Calculated properties

We ran optB86b-vdW on As1 Rh1 Ti1 (F-43m) and found that its volume of the conventional unit cell (Z = 4) is 201.8 Å³.
We ran r2SCAN on Al1 Ni1 Ru6 (P4/mmm) and found that its volume of the conventional unit cell (Z = 1) is 105.9 Å³ and its volume per atom is 13.24 Å³.
We ran PBEsol on Ir1 Pt1 Ru1 V1 (Pmmm) and found that its volume of the conventional unit cell (Z = 1) is 54.73 Å³.
We ran PET-OMat-S (machine-learned potential) on As3 Ga4 In2 P3 (Cm) and found that its volume of the conventional unit cell (24 atoms) is 577.3 Å³.
We ran rVV10 on Mn1 P1 S4 (C2/m) and found that its volume of the conventional unit cell is 501.5 Å³, its number of atoms in the cell is 24 and its volume per atom is 20.89 Å³.
When Ni1 Rb3 S3 (C2/m) is calculated with r2SCAN, the volume of the conventional unit cell is 858.8 Å³ and the number of atoms in the cell is 28.
When Be1 Cd1 Se2 (Pna21) is calculated with r2SCAN, the volume of the conventional unit cell is 355.6 Å³, the number of formula units Z is 4 and the volume per atom is 22.23 Å³.
When Ga5 Hf1 Ir1 (P4/mmm) is calculated with r2SCAN, the volume of the conventional unit cell is 118.0 Å³ and the number of formula units Z is 1.
When Ba2 Eu1 O6 Ru1 (C2/m) is calculated with r2SCAN, the volume of the conventional unit cell (20 atoms) is 298.6 Å³.
When Al7InO12 (Pm) is calculated with r2SCAN, the volume of the conventional unit cell is 224.8 Å³ and the number of formula units Z is 1.
We ran PET-OMat-S (machine-learned potential) on Mo3 Nb2 (R-3m) and found that its volume of the conventional unit cell (hexagonal axes) is 250.5 Å³ and its number of atoms in the cell is 15.
When Co6 Ge6 Zr1 (P6/mmm) is calculated with MACE-MPA-0 (machine-learned potential), the volume of the conventional unit cell (13 atoms) is 173.9 Å³.